Compound; Space group; Case; Functional; Remark; Result
monoclinic C4H10CaN2O10; C2/c, monoclinic; free holes; r2SCAN + SOC; The holes are so heavy that they may hop rather than move in bands, which the calculation assumes; "Seebeck coefficient α for a doping density of 1e+18/cm³ at 600 K 766 μV/K; Seebeck coefficient α for a doping density of 1e+19/cm³ at 600 K 568 μV/K; Seebeck coefficient α for a doping density of 1e+20/cm³ at 600 K 369 μV/K; Seebeck coefficient α for a doping density of 1e+21/cm³ at 600 K 165 μV/K"
orthorhombic Cs2P3; Fmmm, orthorhombic; electron carriers; r2SCAN + SOC; The undoped crystal's own electrons and holes change the coefficient by 10 μV/K or more up to 10¹⁸ per cm³ at 900 K, and the second set's often at heavier doping and lower temperature too. Those values hang on the gap, and on giving electrons and holes the same relaxation time. r2SCAN usually makes a gap too narrow. HSE06 gives these bands a gap of 1.37 eV; "Seebeck coefficient α for a doping density of 1e+18/cm³ at 600 K -611 μV/K; Seebeck coefficient α for a doping density of 1e+19/cm³ at 600 K -414 μV/K; Seebeck coefficient α for a doping density of 1e+20/cm³ at 600 K -229 μV/K; Seebeck coefficient α for a doping density of 1e+21/cm³ at 600 K -79 μV/K"
Zr2FePtSb2; I-42d; holes; r2SCAN + SOC; The undoped crystal's own electrons and holes change the coefficient by 10 μV/K or more up to 10¹⁸ per cm³ at 900 K, and the second set's often at heavier doping and lower temperature too. Those values hang on the gap, and on giving electrons and holes the same relaxation time. HSE06 gives these bands a gap of 1.54 eV; "Seebeck coefficient α for a doping density of 1e+18/cm³ at 600 K 781 μV/K; Seebeck coefficient α for a doping density of 1e+19/cm³ at 600 K 582 μV/K; Seebeck coefficient α for a doping density of 1e+20/cm³ at 600 K 385 μV/K; Seebeck coefficient α for a doping density of 1e+21/cm³ at 600 K 196 μV/K"
half-Heusler HoPtSb; -; electron carriers; HSE06; -; "Seebeck coefficient α for a doping density of 1e+18/cm³ at 600 K -611 μV/K; Seebeck coefficient α for a doping density of 1e+19/cm³ at 600 K -425 μV/K; Seebeck coefficient α for a doping density of 1e+20/cm³ at 600 K -266 μV/K; Seebeck coefficient α for a doping density of 1e+21/cm³ at 600 K -113 μV/K"
hexagonal LiAsF6·3H2O; P6_3mc, hexagonal; electron carriers; HSE06 + SOC; -; "Seebeck coefficient α for a doping density of 1e+18/cm³ at 600 K -573 μV/K; Seebeck coefficient α for a doping density of 1e+19/cm³ at 600 K -376 μV/K; Seebeck coefficient α for a doping density of 1e+20/cm³ at 600 K -188 μV/K; Seebeck coefficient α for a doping density of 1e+21/cm³ at 600 K -51 μV/K"
orthorhombic Ag5(AsO4)F2; Amm2, orthorhombic; free holes; HSE06 + SOC; -; "Seebeck coefficient α for a doping density of 1e+18/cm³ at 600 K 736 μV/K; Seebeck coefficient α for a doping density of 1e+19/cm³ at 600 K 538 μV/K; Seebeck coefficient α for a doping density of 1e+20/cm³ at 600 K 340 μV/K; Seebeck coefficient α for a doping density of 1e+21/cm³ at 600 K 144 μV/K"
tetragonal CdGeN2; I-42d, tetragonal; electron carriers; HSE06 + SOC; -; "Seebeck coefficient α for a doping density of 1e+18/cm³ at 600 K -362 μV/K; Seebeck coefficient α for a doping density of 1e+19/cm³ at 600 K -177 μV/K; Seebeck coefficient α for a doping density of 1e+20/cm³ at 600 K -55 μV/K"
tetragonal CsSr2Nb3O10; P4/mmm, tetragonal; electron carriers; HSE06 + SOC; -; "Seebeck coefficient α for a doping density of 1e+18/cm³ at 600 K -490 μV/K; Seebeck coefficient α for a doping density of 1e+19/cm³ at 600 K -292 μV/K; Seebeck coefficient α for a doping density of 1e+20/cm³ at 600 K -101 μV/K"
rhombohedral AgSn2TeS3; R-3m, rhombohedral; free holes; r2SCAN + SOC; The undoped crystal's own electrons and holes change the coefficient by 10 μV/K or more up to 10¹⁹ per cm³ at 300 K, up to 10²⁰ at 600 K and up to 10²¹ at 900 K, and the second set's often at heavier doping and lower temperature too. Those values, of which some even have their sign reversed, hang on the gap, and on giving electrons and holes the same relaxation time. r2SCAN usually makes a gap too narrow. HSE06 gives these bands a gap of 0.49 eV; "Seebeck coefficient α for a doping density of 1e+18/cm³ at 600 K -29 μV/K; Seebeck coefficient α for a doping density of 1e+19/cm³ at 600 K -3 μV/K; Seebeck coefficient α for a doping density of 1e+20/cm³ at 600 K 166 μV/K; Seebeck coefficient α for a doping density of 1e+21/cm³ at 600 K 97 μV/K"
orthorhombic CsSnF3; Pnma, orthorhombic; free holes; HSE06 + SOC; -; "Seebeck coefficient α for a doping density of 1e+18/cm³ at 600 K 723 μV/K; Seebeck coefficient α for a doping density of 1e+19/cm³ at 600 K 525 μV/K; Seebeck coefficient α for a doping density of 1e+20/cm³ at 600 K 328 μV/K; Seebeck coefficient α for a doping density of 1e+21/cm³ at 600 K 142 μV/K"
CsNa2Cl3·2H2O; C2/c; holes; HSE06 + SOC; -; "Seebeck coefficient α for a doping density of 1e+18/cm³ at 600 K 760 μV/K; Seebeck coefficient α for a doping density of 1e+19/cm³ at 600 K 561 μV/K; Seebeck coefficient α for a doping density of 1e+20/cm³ at 600 K 362 μV/K; Seebeck coefficient α for a doping density of 1e+21/cm³ at 600 K 154 μV/K"
cubic Sc4C3; I-43d, cubic; free holes; HSE06 + SOC; -; "Seebeck coefficient α for a doping density of 1e+18/cm³ at 600 K 501 μV/K; Seebeck coefficient α for a doping density of 1e+19/cm³ at 600 K 305 μV/K; Seebeck coefficient α for a doping density of 1e+20/cm³ at 600 K 130 μV/K"
monoclinic Zn2Te3O8; C2/c, monoclinic; electron carriers; HSE06 + SOC; -; "Seebeck coefficient α for a doping density of 1e+18/cm³ at 600 K -723 μV/K; Seebeck coefficient α for a doping density of 1e+19/cm³ at 600 K -525 μV/K; Seebeck coefficient α for a doping density of 1e+20/cm³ at 600 K -327 μV/K; Seebeck coefficient α for a doping density of 1e+21/cm³ at 600 K -129 μV/K"
trigonal SrMg2Sb2; P-3m1, trigonal; electron carriers; r2SCAN + SOC; -; "Seebeck coefficient α for a doping density of 1e+18/cm³ at 600 K -604 μV/K; Seebeck coefficient α for a doping density of 1e+19/cm³ at 600 K -406 μV/K; Seebeck coefficient α for a doping density of 1e+20/cm³ at 600 K -216 μV/K; Seebeck coefficient α for a doping density of 1e+21/cm³ at 600 K -66 μV/K"
hexagonal CaIn2; P6_3/mmc, hexagonal; free holes; r2SCAN + SOC; The undoped crystal's own electrons and holes change the coefficient by 10 μV/K or more up to 10²⁰ per cm³ at 300 K, up to 10²¹ at 600 K and up to 10²¹ at 900 K, and the second set's often at heavier doping and lower temperature too. Those values, of which some even have their sign reversed, hang on the overlap, and on giving electrons and holes the same relaxation time. r2SCAN can close a real gap. HSE06 gives these bands no gap; "Seebeck coefficient α for a doping density of 1e+18/cm³ at 600 K -28 μV/K; Seebeck coefficient α for a doping density of 1e+19/cm³ at 600 K -28 μV/K; Seebeck coefficient α for a doping density of 1e+20/cm³ at 600 K -24 μV/K; Seebeck coefficient α for a doping density of 1e+21/cm³ at 600 K 20 μV/K"
chalcopyrite CdGeP2; I-42d; electrons; r2SCAN + SOC; -; "Seebeck coefficient α for a doping density of 1e+18/cm³ at 600 K -366 μV/K; Seebeck coefficient α for a doping density of 1e+19/cm³ at 600 K -221 μV/K; Seebeck coefficient α for a doping density of 1e+20/cm³ at 600 K -176 μV/K; Seebeck coefficient α for a doping density of 1e+21/cm³ at 600 K -93 μV/K"
orthorhombic Ca2GeSe3; Immm, orthorhombic; free holes; HSE06 + SOC; -; "Seebeck coefficient α for a doping density of 1e+18/cm³ at 600 K 698 μV/K; Seebeck coefficient α for a doping density of 1e+19/cm³ at 600 K 500 μV/K; Seebeck coefficient α for a doping density of 1e+20/cm³ at 600 K 301 μV/K; Seebeck coefficient α for a doping density of 1e+21/cm³ at 600 K 97 μV/K"
Mg2GeS4; Pnma; holes; r2SCAN + SOC; -; "Seebeck coefficient α for a doping density of 1e+18/cm³ at 600 K 714 μV/K; Seebeck coefficient α for a doping density of 1e+19/cm³ at 600 K 516 μV/K; Seebeck coefficient α for a doping density of 1e+20/cm³ at 600 K 324 μV/K; Seebeck coefficient α for a doping density of 1e+21/cm³ at 600 K 155 μV/K"
RuSi2; Cmce; holes; r2SCAN + SOC; The undoped crystal's own electrons and holes change the coefficient by 10 μV/K or more up to 10¹⁸ per cm³ at 900 K, and the second set's often at heavier doping and lower temperature too. Those values hang on the gap, and on giving electrons and holes the same relaxation time. HSE06 gives these bands a gap of 1.13 eV; "Seebeck coefficient α for a doping density of 1e+18/cm³ at 600 K 380 μV/K; Seebeck coefficient α for a doping density of 1e+19/cm³ at 600 K 197 μV/K; Seebeck coefficient α for a doping density of 1e+20/cm³ at 600 K 109 μV/K; Seebeck coefficient α for a doping density of 1e+21/cm³ at 600 K 81 μV/K"
rhombohedral Ba2BiNbO6; R-3, rhombohedral; free holes; r2SCAN + SOC; -; "Seebeck coefficient α for a doping density of 1e+18/cm³ at 600 K 599 μV/K; Seebeck coefficient α for a doping density of 1e+19/cm³ at 600 K 402 μV/K; Seebeck coefficient α for a doping density of 1e+20/cm³ at 600 K 215 μV/K; Seebeck coefficient α for a doping density of 1e+21/cm³ at 600 K 83 μV/K"
tetragonal TlGaSe2; I4/mcm, tetragonal; electron carriers; r2SCAN + SOC; The undoped crystal's own electrons and holes change the coefficient by 10 μV/K or more up to 10¹⁸ per cm³ at 600 K and up to 10¹⁹ at 900 K, and the second set's often at heavier doping and lower temperature too. Those values hang on the gap, and on giving electrons and holes the same relaxation time. r2SCAN usually makes a gap too narrow. HSE06 gives these bands a gap of 0.73 eV; "Seebeck coefficient α for a doping density of 1e+18/cm³ at 600 K -450 μV/K; Seebeck coefficient α for a doping density of 1e+19/cm³ at 600 K -284 μV/K; Seebeck coefficient α for a doping density of 1e+20/cm³ at 600 K -123 μV/K"
orthorhombic SrSnSeS; Pmm2, orthorhombic; electron carriers; HSE06 + SOC; -; "Seebeck coefficient α for a doping density of 1e+18/cm³ at 600 K -395 μV/K; Seebeck coefficient α for a doping density of 1e+19/cm³ at 600 K -227 μV/K; Seebeck coefficient α for a doping density of 1e+20/cm³ at 600 K -89 μV/K"
triclinic BaAu2SnSe3S; P1, triclinic; electron carriers; r2SCAN + SOC; The undoped crystal's own electrons and holes change the coefficient by 10 μV/K or more up to 10¹⁸ per cm³ at 900 K, and the second set's often at heavier doping and lower temperature too. Those values hang on the gap, and on giving electrons and holes the same relaxation time. r2SCAN usually makes a gap too narrow. HSE06 gives these bands a gap of 1.29 eV; "Seebeck coefficient α for a doping density of 1e+18/cm³ at 600 K -554 μV/K; Seebeck coefficient α for a doping density of 1e+19/cm³ at 600 K -360 μV/K; Seebeck coefficient α for a doping density of 1e+20/cm³ at 600 K -195 μV/K; Seebeck coefficient α for a doping density of 1e+21/cm³ at 600 K -86 μV/K"
TeF4; P212121; holes; r2SCAN + SOC; -; "Seebeck coefficient α for a doping density of 1e+18/cm³ at 600 K 745 μV/K; Seebeck coefficient α for a doping density of 1e+19/cm³ at 600 K 547 μV/K; Seebeck coefficient α for a doping density of 1e+20/cm³ at 600 K 350 μV/K; Seebeck coefficient α for a doping density of 1e+21/cm³ at 600 K 162 μV/K"